First-principles data

Ga16Ru7Zr6 (space group Fm-3m) by r2SCAN → Zr 4d orbital occupancy per atom 3.1, occupied Zr 4d band centre relative to EF -2.35 eV, Ru 4d orbital occupancy per atom 7.5, occupied Ru 4d band centre relative to EF -2.43 eV, Ga 4s orbital occupancy per atom 1.0, occupied Ga 4s band centre relative to EF -7.27 eV
C28H32ClCuN8S4 (space group I-4) by r2SCAN+rVV10 → N 2p orbital occupancy per atom 3.7, centroid of the occupied N 2p PDOS (E_VBM = 0) -6.75 eV, H 1s orbital occupancy per atom 0.6, centroid of the occupied H 1s PDOS (E_VBM = 0) -7.30 eV, Cu 3d orbital occupancy per atom 9.8, centroid of the occupied Cu 3d PDOS (E_VBM = 0) -1.20 eV
Li2CoPO4F (space group Pnma) by r2SCAN+U → Co 3d orbital occupancy per atom 7.2, centroid of the occupied Co 3d PDOS (E_VBM = 0) -2.33 eV, P 3p orbital occupancy per atom 1.1, centroid of the occupied P 3p PDOS (E_VBM = 0) -5.86 eV, O 2p orbital occupancy per atom 5.1, centroid of the occupied O 2p PDOS (E_VBM = 0) -3.62 eV
GaNiLa (space group C2/m) by r2SCAN → Ga 4s orbital occupancy per atom 1.2, occupied Ga 4s band centre relative to EF -6.59 eV, Ga 4p orbital occupancy per atom 2.2, occupied Ga 4p band centre relative to EF -2.23 eV
Al6RuNi5 (space group Cmmm) by r2SCAN → Ni 3d orbital occupancy per atom 9.0, occupied Ni 3d band centre relative to EF -2.45 eV, Ru 4d orbital occupancy per atom 7.7, occupied Ru 4d band centre relative to EF -2.95 eV, Al 3p orbital occupancy per atom 2.3, occupied Al 3p band centre relative to EF -4.57 eV
Sc2AuSe (space group Cmcm) by r2SCAN → Sc 3d orbital occupancy per atom 1.9, occupied Sc 3d band centre relative to EF -2.62 eV, Au 5d orbital occupancy per atom 9.5, occupied Au 5d band centre relative to EF -5.32 eV, Se 4p orbital occupancy per atom 4.8, occupied Se 4p band centre relative to EF -4.85 eV
YSc2Au6 (space group C2/m) by r2SCAN → Y 4d orbital occupancy per atom 2.3, occupied Y 4d band centre relative to EF -3.29 eV, Sc 3d orbital occupancy per atom 1.9, occupied Sc 3d band centre relative to EF -2.48 eV, Au 5d orbital occupancy per atom 9.6, occupied Au 5d band centre relative to EF -4.91 eV
CoFe2 (space group P21/m) by r2SCAN → Fe 3d orbital occupancy per atom 6.8, occupied Fe 3d band centre relative to EF -2.62 eV, Co 3d orbital occupancy per atom 7.7, occupied Co 3d band centre relative to EF -3.04 eV